Computed values

C26H6F10N2 (space group P-1) by r²SCAN+rVV10 -> V_zz(N) -10.0 ×10²¹ V/m², electric field gradient asymmetry η at the nitrogen nucleus 0.29, size of the N NMR quadrupolar coupling C_Q 4.94 MHz, position of the highest-frequency peak in the nitrogen NQR spectrum 4.07 MHz
Be3CdS3Se (space group R3m) by BEEF-vdW (remark: without LO-TO splitting) -> highest optical phonon frequency at Γ 608 cm^-1
C28H40O2 (space group P-1) by r²SCAN+rVV10 shifted to the HSE06 gap -> calculated excess of the optical onset over the energy gap 0.12 eV, optical absorption edge at 10 μm⁻¹ (direct transitions only) 2.13 eV
La3NbO7 (space group Cmcm) by HSE06 -> calculated minimum direct band gap 4.601 eV